Computed values

[DFT-PBEsol] tetragonal ScAgCs₂Cl₆ [P4/mmm]: volume of the conventional unit cell = 283.0 Å³, number of atoms in the cell = 10, volume per atom = 28.30 Å³
[PET-OMat-S (machine-learned potential)] orthorhombic sodium aurate (NaAuO₂) [Cmcm]: unit cell volume = 256.5 Å³, number of atoms in the cell = 16